First-principles data

NbP2 (space group C2/m), gap: HSE06, wavelength: 365, period: 100, width: 30, height: 150 by Meep, on PBEsol => wire-grid polarizer extinction ratio at 365 nm 58.6 dB, 365 nm transmittance as a wire-grid polarizer 57 %